Compound, Symmetry, Theory, Result
BaSrV4N8, P-31m, r2SCAN, mean on-site interatomic force constant (IFC) for Ba 79 N/m; mean on-site interatomic force constant (IFC) for Sr 80 N/m; mean on-site interatomic force constant (IFC) for V 553 N/m; mean on-site interatomic force constant (IFC) for N 248 N/m
HoPS, Pnma, r2SCAN, mean on-site interatomic force constant (IFC) for Ho 140 N/m; mean on-site interatomic force constant (IFC) for P 153 N/m; mean on-site interatomic force constant (IFC) for S 132 N/m
orthorhombic SrPdZn, No. 62, r2SCAN, mean on-site interatomic force constant (IFC) for Sr 69 N/m; mean on-site interatomic force constant (IFC) for Pd 52 N/m; mean on-site interatomic force constant (IFC) for Zn 59 N/m
rhombohedral Ca3FeRhO6, No. 167, r²SCAN+U, mean on-site interatomic force constant (IFC) for Ca 118 N/m; mean on-site interatomic force constant (IFC) for Fe 218 N/m; mean on-site interatomic force constant (IFC) for Rh 597 N/m; mean on-site interatomic force constant (IFC) for O 176 N/m
triclinic Cs4FeO3, No. 2, r²SCAN+U+rVV10, mean on-site interatomic force constant (IFC) for Cs 45 N/m; mean on-site interatomic force constant (IFC) for Fe 236 N/m; mean on-site interatomic force constant (IFC) for O 101 N/m
rhombohedral Li4Y3BiSe8, No. 166, r2SCAN, mean on-site interatomic force constant (IFC) for Li 13 N/m; mean on-site interatomic force constant (IFC) for Y 120 N/m; mean on-site interatomic force constant (IFC) for Bi 102 N/m; mean on-site interatomic force constant (IFC) for Se 84 N/m
rhombohedral MgCdS2, No. 160, r2SCAN, mean on-site interatomic force constant (IFC) for Mg 106 N/m; mean on-site interatomic force constant (IFC) for Cd 101 N/m; mean on-site interatomic force constant (IFC) for S 126 N/m
Cu4HfTe4, I-42m, r²SCAN+rVV10, mean on-site interatomic force constant (IFC) for Cu 65 N/m; mean on-site interatomic force constant (IFC) for Hf 227 N/m; mean on-site interatomic force constant (IFC) for Te 138 N/m
beta-RuP4, No. 2, r2SCAN, mean on-site interatomic force constant (IFC) for Ru 305 N/m; mean on-site interatomic force constant (IFC) for P 253 N/m
β-WB, -, r2SCAN, mean on-site interatomic force constant (IFC) for W 295 N/m; mean on-site interatomic force constant (IFC) for B 215 N/m
LaCo3Cr4O12, Im-3, r²SCAN+U, mean on-site interatomic force constant (IFC) for La 201 N/m; mean on-site interatomic force constant (IFC) for Co 317 N/m; mean on-site interatomic force constant (IFC) for Cr 364 N/m; mean on-site interatomic force constant (IFC) for O 228 N/m
rhombohedral LiHF2, No. 166, r2SCAN, mean on-site interatomic force constant (IFC) for Li 59 N/m; mean on-site interatomic force constant (IFC) for H 104 N/m; mean on-site interatomic force constant (IFC) for F 149 N/m
orthorhombic YNiGe3, No. 65, r2SCAN, mean on-site interatomic force constant (IFC) for Y 106 N/m; mean on-site interatomic force constant (IFC) for Ni 170 N/m; mean on-site interatomic force constant (IFC) for Ge 142 N/m
monoclinic GeNb2O6, No. 9, r2SCAN, mean on-site interatomic force constant (IFC) for Ge 171 N/m; mean on-site interatomic force constant (IFC) for Nb 487 N/m; mean on-site interatomic force constant (IFC) for O 210 N/m
monoclinic BaGeSiS4, No. 11, r²SCAN+rVV10, mean on-site interatomic force constant (IFC) for Ba 64 N/m; mean on-site interatomic force constant (IFC) for Ge 125 N/m; mean on-site interatomic force constant (IFC) for Si 309 N/m; mean on-site interatomic force constant (IFC) for S 140 N/m
orthorhombic VSb2O5, No. 62, r²SCAN+U, mean on-site interatomic force constant (IFC) for V 571 N/m; mean on-site interatomic force constant (IFC) for Sb 295 N/m; mean on-site interatomic force constant (IFC) for O 224 N/m
monoclinic Rb6AuI3Br2, No. 12, r²SCAN+rVV10, mean on-site interatomic force constant (IFC) for Rb 27 N/m; mean on-site interatomic force constant (IFC) for Au 21 N/m; mean on-site interatomic force constant (IFC) for I 28 N/m; mean on-site interatomic force constant (IFC) for Br 26 N/m
tetragonal Cu2CdSiS4, No. 121, r2SCAN, mean on-site interatomic force constant (IFC) for Cu 59 N/m; mean on-site interatomic force constant (IFC) for Cd 92 N/m; mean on-site interatomic force constant (IFC) for Si 279 N/m; mean on-site interatomic force constant (IFC) for S 167 N/m
1T-TiTe2, -, r²SCAN+rVV10, mean on-site interatomic force constant (IFC) for Ti 101 N/m; mean on-site interatomic force constant (IFC) for Te 100 N/m
Ni2P, P-62m, r2SCAN, mean on-site interatomic force constant (IFC) for Ni 127 N/m; mean on-site interatomic force constant (IFC) for P 202 N/m
Au2InGaO6, C2/c, r2SCAN, mean on-site interatomic force constant (IFC) for Au 482 N/m; mean on-site interatomic force constant (IFC) for In 197 N/m; mean on-site interatomic force constant (IFC) for Ga 233 N/m; mean on-site interatomic force constant (IFC) for O 242 N/m
monoclinic Y2ZnO4, No. 12, r2SCAN, mean on-site interatomic force constant (IFC) for Y 251 N/m; mean on-site interatomic force constant (IFC) for Zn 203 N/m; mean on-site interatomic force constant (IFC) for O 179 N/m
cubic NaDyPd6O8, No. 200, r2SCAN, mean on-site interatomic force constant (IFC) for Na 37 N/m; mean on-site interatomic force constant (IFC) for Dy 150 N/m; mean on-site interatomic force constant (IFC) for Pd 329 N/m; mean on-site interatomic force constant (IFC) for O 216 N/m
orthorhombic CaPtGa2, No. 63, r2SCAN, mean on-site interatomic force constant (IFC) for Ca 78 N/m; mean on-site interatomic force constant (IFC) for Pt 128 N/m; mean on-site interatomic force constant (IFC) for Ga 91 N/m
monoclinic Cs2Gd6N2Te7, No. 12, r²SCAN+rVV10, mean on-site interatomic force constant (IFC) for Cs 22 N/m; mean on-site interatomic force constant (IFC) for Gd 139 N/m; mean on-site interatomic force constant (IFC) for N 164 N/m; mean on-site interatomic force constant (IFC) for Te 77 N/m
Ba3Si4, P42/mnm, r2SCAN, mean on-site interatomic force constant (IFC) for Ba 57 N/m; mean on-site interatomic force constant (IFC) for Si 113 N/m
cubic RhSbS, No. 198, r2SCAN, mean on-site interatomic force constant (IFC) for Rh 235 N/m; mean on-site interatomic force constant (IFC) for Sb 215 N/m; mean on-site interatomic force constant (IFC) for S 164 N/m
LiVO2, C2/m, r²SCAN+U, mean on-site interatomic force constant (IFC) for Li 49 N/m; mean on-site interatomic force constant (IFC) for V 313 N/m; mean on-site interatomic force constant (IFC) for O 193 N/m
tetragonal CsZn4P3, No. 123, r2SCAN, mean on-site interatomic force constant (IFC) for Cs 27 N/m; mean on-site interatomic force constant (IFC) for Zn 77 N/m; mean on-site interatomic force constant (IFC) for P 122 N/m
Sr6Te5Se, C2/m, r²SCAN+rVV10, mean on-site interatomic force constant (IFC) for Sr 65 N/m; mean on-site interatomic force constant (IFC) for Te 70 N/m; mean on-site interatomic force constant (IFC) for Se 58 N/m
rhombohedral NiMoF6, No. 148, r²SCAN+U, mean on-site interatomic force constant (IFC) for Ni 223 N/m; mean on-site interatomic force constant (IFC) for Mo 579 N/m; mean on-site interatomic force constant (IFC) for F 131 N/m
monoclinic Sr2TiIrO6, No. 12, r2SCAN, mean on-site interatomic force constant (IFC) for Sr 87 N/m; mean on-site interatomic force constant (IFC) for Ti 244 N/m; mean on-site interatomic force constant (IFC) for Ir 643 N/m; mean on-site interatomic force constant (IFC) for O 182 N/m